DFT results

With PBEsol+DMFT, we obtain for Fe₂B (I4/mcm, tetragonal) (+2.4% equibiaxial strain in (001), other strain components zero) a largest screened d-shell local moment in the paramagnetic phase of 1.018 μB, a max. instantaneous d moment of 2.008 μB and a quasi-particle mass in units of the bare band mass of 2.383.